Computed values

CaAu₃Ga₃ (P2₁/m), neon interstitial (Neᵢ) by DFT-r2SCAN → volume occupied by a single inserted Ne atom 29.8 Å^3, change in the cell's net magnetic moment due to a single neon interstitial 0.00 μ_B